DFT results

| crystal | symmetry | system | theory | remark | result |
|---|---|---|---|---|---|
| Nb3C2 (niobium carbide) | No. 166 | - | r2SCAN | - | net spin moment 0.0 μ_B/atom |
| ordered Ga0.625Al0.375Sb | No. 156 | - | PBEsol+D3(BJ) | doubtful: it includes the strain energy of another functional's geometry | enthalpy of formation 0.0 eV/atom |
| Tl4USe4 (thallium uranium selenide) | No. 12 | - | r²SCAN+rVV10 shifted to the HSE06 gap | - | calculated blueshift of the absorption onset from the bandgap 0.54 eV; threshold energy for direct absorption of 10 per micrometer 2.86 eV; coefficient of direct absorption for 589 nm light 0.031 per μm; ideal solar cell efficiency η (thickness L = 0.5 μm, direct absorption) 12.1 % |
| intermetallic La2Rh4ZnGa3 | No. 115 | point defect Al_Zn, 1 of 4 replaced | PBEsol | - | density of electronic states g(E) within roughly 0.4 eV on either side of the Fermi level 0.512 states/eV per atom |